Simulation summary

Pt4Si [P4/nmm], neutral Pt vacancy (12-fold site), 40-atom cell, Si-rich | PBEsol | formation energy 0.7 eV
CuNb₃O₈ [P-1, no. 2], temperature: 300 | r2SCAN | lattice thermal conductivity along c at 300 K by the Boltzmann equation in r2SCAN 2.65 W/(m K)
C54 TiSi₂ [Fddd, no. 70], Ti-vacancy-assisted migration of Ti-site Ru | r2SCAN | migration barrier (along [0 1 1]) 4.27 eV | top of the highest hop in which the guest moves 4.11 eV | upper bound on the migration barrier (in all three dimensions) 4.49 eV
PdNiIn2Bi [P3m1], +2.25% biaxial strain in the (10-10) plane, other dimensions held | r2SCAN (remark: doubtful) | energy relative to the unstrained cell 10.45 meV/atom